Simulation summary

- PtCo2Ni (P3m1, no. 156): DFT (PBE) (remark: another spin order may be lower) magnetic moment 4.40 μB/formula unit
- Ti2MnFePd2Al2 (P-4m2): DFT-LDA total magnetic moment 0.27 μB per formula unit
- C4H12Br4FeAs (F-43m, no. 216): r2SCAN+D3(BJ) (remark: another spin order may be lower) total spin moment 5.00 μB/formula unit
- Mn3As2 (Pn-3m, no. 224): r2SCAN+rVV10 total magnetic moment per formula unit 0.00 μB
- In2CrNiO6 (P2_1/c, no. 14): r2SCAN meta-GGA (remark: another spin order may be lower) magnetic moment 4.0 μB/formula unit
- NbSe3 (P2_1/m, no. 11): MS2 net moment per formula unit 0.00 μB
- AgBiSeS (Pmn2_1, no. 31): r2SCAN+D4 magnetic moment 0.00 μB/formula unit
- WOCl2 (C2/m, no. 12): r2SCAN+rVV10 total magnetization 0.00 μB per formula unit